Calculated properties

At the DFT-LDA level, Zn₃Ir₃Mg₂ [Amm2, no. 38] (remark: doubtful: it includes the strain energy of another functional's geometry) shows an energy of formation of -0.24 eV per atom. According to r2SCAN meta-GGA, Ti6AlGe [P-6m2] has an energy of formation of -0.36 eV per atom. According to HSE06 hybrid DFT, Hg₂Ag₄SeSI₄ [Cm, no. 8] (remark: doubtful: it includes the strain energy of another functional's geometry) has an energy of formation of -0.41 eV per atom. According to r2SCAN meta-GGA, FeMn₃Nb₄ [Pmmm, no. 47] has an energy of formation of 0.04 eV per atom. At the PET-OMat-S (machine-learned potential) level, SrLi₄Sb₂ [R3̄m, no. 166] shows an energy of formation of -0.78 eV per atom. At the r2SCAN meta-GGA level, V3PN [Cmcm] shows an energy of formation of -1.05 eV per atom. At the HSE06 hybrid DFT level, ZrTi3O8 [C222] shows an energy of formation of -3.28 eV per atom. According to r²SCAN+rVV10, C₈H₁₀O₂ [P2₁/c, no. 14] has an energy of formation of -0.25 eV per atom.